First-principles data

trigonal As1 S2 Sc2 Tl1 (P-3m1) by hybrid DFT (HSE06) => calculated smallest direct gap 2.00 eV